Calculations on orthorhombic CoPt₃ (Cmmm) with EAM (force field) yield a unit cell volume (Z = 2) of 111.7 Å³.